[r²SCAN+rVV10 and r²SCAN] C8H6CdClN3O3S (space group P2_1, no. 4): hole Fröhlich parameter α_h = 5.04, h⁺ polaron binding energy = 172 meV, effective LO phonon energy ħω_LO = 31 meV
[r²SCAN+rVV10 and r²SCAN] Ba5OS4 (space group I4, no. 79): hole Fröhlich parameter α_h = 4.22, h⁺ polaron binding energy = 135 meV, polaronic hole mass = 4.5 m_e, effective LO phonon energy ħω_LO = 30 meV
[r2SCAN] BaTb2PdO5 (space group P4/mbm): hole Fröhlich parameter α_h = 4.56, h⁺ polaron binding energy = 244 meV, effective LO phonon energy ħω_LO = 50 meV
[r²SCAN+rVV10 and r²SCAN] CAs2O5 (space group P1, no. 1): hole Fröhlich parameter α_h = 4.76, h⁺ polaron binding energy = 323 meV, effective LO phonon energy ħω_LO = 63 meV